Formula  Method  Unit cell volume [Å³]  Number of atoms in the cell
CuAu-type CuGaS$_2$  DFT-HSE06  75.60  4